{"formula": "ordered Mg0.5Zn0.5Ag", "sg": "P4/mmm", "xc": "r²SCAN", "nearest-neighbour Ag–Zn distance [Å]": 2.80, "nearest-neighbour Mg–Ag distance [Å]": 2.80}
{"formula": "Ti8NbBi2", "sg": "C2/m", "xc": "r²SCAN", "V_zz at the Nb nucleus [×10²¹ V/m²]": 16.4, "quadrupole asymmetry parameter for niobium": 0.08, "Nb NQCC (absolute value) [MHz]": 127, "highest Nb NQR frequency [MHz]": 21.2, "V_zz at the Bi nucleus [×10²¹ V/m²]": 5.56, "quadrupole asymmetry parameter for bismuth": 0.57}
{"formula": "LaAgBi2", "sg": "P4/nmm", "xc": "PET-OMat-S (machine-learned potential)", "minimum optical phonon frequency ω_min at the Γ point (imaginary modes negative) [cm⁻¹]": 37.21}
{"formula": "Sr2Ni3PtSb4", "sg": "P-4m2", "xc": "HSE06", "theoretical VBM–CBM gap [eV]": 0.0}
{"formula": "IrPTe", "sg": "Pbca", "case": "Se at the P position", "xc": "r²SCAN with HSE06 band edges", "remark": "further charges may be stable", "number of unpaired electrons per defect of charge +1": 0.00, "number of unpaired electrons per defect of charge 0": 1}
{"formula": "C3H9BF3P", "sg": "P21/m", "xc": "r²SCAN+rVV10", "V_zz at the B nucleus [×10²¹ V/m²]": -0.28, "quadrupole asymmetry parameter for boron": 0.42, "B NQCC (absolute value) [MHz]": 0.278, "highest B NQR frequency [MHz]": 0.143, "V_zz at the P nucleus [×10²¹ V/m²]": -6.36, "quadrupole asymmetry parameter for phosphorus": 0.01}
{"formula": "TmOI(001) [P4/nmm] with a Cu3NbS4(100) [P-43m] overlayer", "xc": "r²SCAN+rVV10", "minimum distance across the interface d_min [Å]": 2.65}
{"formula": "4H-silicon carbide", "sg": "P63mc", "case": "+2.4% shear strain between [1-100] and [0001]", "xc": "r²SCAN", "remark": "doubtful", "CBM effective mass [m_0]": 0.35, "observed": "unstrained SiC (4H, P63mc): electron mass = 0.36 m_e (300 K)"}